{"compound": "BaLaAgTe₃", "space_group": "No. 63", "system": "300 K", "method": "r2SCAN+rVV10", "3rd-order/2nd-order force ratio in percent for thermal displacements with classical statistics": 23, "four-phonon percentage of the total scattering rate of heat-carrying phonons": 13, "percentage of lattice thermal conductivity from wave-like tunnelling": 10}
{"compound": "Ba2TaMoN5", "space_group": "Cmc21", "method": "DFT (r2SCAN)", "high-frequency edge of the phonon DOS [1/cm]": 947, "maximum longitudinal phonon frequency at the Gamma point [1/cm]": 947, "DOS-weighted average phonon frequency ω_av [1/cm]": 337, "Debye temperature θ_D from the average phonon frequency [K]": 647, "maximum phonon gap [1/cm]": 50, "phonon zero-point energy E_ZP [meV/atom]": 62.7}
{"compound": "Ca(NH₃)₂Cl₂", "space_group": "No. 74", "method": "r2SCAN+rVV10", "bulk modulus B_0 [GPa]": 20}
{"compound": "TmRu4B4", "space_group": "I41/acd", "method": "DFT (r2SCAN)", "thulium 5d density of states at the Fermi energy per eV per thulium atom": 0.58, "ruthenium 4d density of states at the Fermi energy per eV per ruthenium atom": 1.26, "boron 2p density of states at the Fermi energy per eV per boron atom": 0.22}
{"compound": "ordered Hg₀.₅Cd₀.₅Te", "space_group": "No. 8", "method": "r2SCAN + spin-orbit coupling", "remark": "The undoped crystal's own electrons and holes change the coefficient by 10 μV/K or more up to 10¹⁸ per cm³ at 300 K, up to 10¹⁹ at 600 K and up to 10²⁰ at 900 K, and the second set's often at heavier doping and lower temperature too. Those values, of which some even have their sign reversed, hang on the gap, and on giving electrons and holes the same relaxation time. r2SCAN usually makes a gap too narrow. HSE06 gives these bands a gap of 0.45 eV", "undoped Seebeck coefficient at 300 K [μV/K]": -172, "undoped Seebeck coefficient at 600 K [μV/K]": -116, "undoped Seebeck coefficient at 900 K [μV/K]": -99}
{"compound": "NaTl₄In₃Br₈", "space_group": "No. 166", "method": "r2SCAN+rVV10", "n-type DOS effective mass [m_e]": 0.29, "conduction-band effective DOS at 300 K [cm⁻³]": 3.9e+18, "spacing of the two lowest CBs [eV]": 0.10, "hole eff. mass [m_e]": 0.36, "valence band DOS mass [m_e]": 0.58, "hole effective density of states (Nv) at 300 K [cm⁻³]": 1.1e+19}
{"compound": "Sr₂Ru₃O₁₀", "space_group": "No. 2", "method": "DFT (r2SCAN)", "hull distance [meV/atom]": 80, "E_coh [eV per atom]": 5.04, "ρ_calc [g/cm³]": 5.33}
{"compound": "La₂IrPd₃Ge₄", "space_group": "No. 115", "method": "DFT (r2SCAN)", "elastic constant C11 [GPa]": 182, "elastic constant C12 [GPa]": 71.0, "elastic constant C13 [GPa]": 111, "elastic constant C33 [GPa]": 170, "elastic constant C44 [GPa]": 57.3, "elastic constant C66 [GPa]": 11.3}
{"compound": "KBa₄B₃N₆", "space_group": "No. 229", "method": "DFT (r2SCAN)", "EFG asymmetry parameter η at the B site": 0.00, "abs(C_Q) for B [MHz]": 3.49, "maximum boron nuclear quadrupole resonance (NQR) frequency [MHz]": 1.74, "electric field gradient V_zz at N [×10²¹ V/m²]": -1.29, "EFG asymmetry parameter η at the N site": 0.00, "abs(C_Q) for N [MHz]": 0.637}
{"compound": "CdZnSi₂As₄", "space_group": "No. 82", "method": "DFT (r2SCAN)", "piezoelectric stress coefficient e_33 maximized over crystal orientation [C m⁻²]": 0.04, "longitudinal piezoelectric d constant maximised over direction [pC/N]": 0.4, "highest piezoelectric d constant for shear deformation [pC/N]": 2.9, "magnitude of the hydrostatic piezoelectric strain constant [pC/N]": 0.0, "largest longitudinal piezoelectric voltage constant [mV m/N]": 3.1, "(k_t²)_max [%]": 0.0}
{"compound": "C₁₃H₂₃BN₂", "space_group": "No. 4", "method": "r2SCAN+rVV10", "modulus of rigidity [GPa]": 6.9, "Young's modulus [GPa]": 17.5, "Poisson's ratio σ": 0.28, "ρ_calc [g/cm³]": 1.25, "hydrostatic bulk modulus [GPa]": 12.8, "universal anisotropy factor A_U": 0.69}
{"compound": "Co₃CuN(111) surface", "space_group": "No. 221", "system": "top layer half a layer of N, then Co₃Cu", "method": "DFT (r2SCAN)", "change in distance of the outermost N atoms from the slab midplane on relaxation [Å]": -0.09}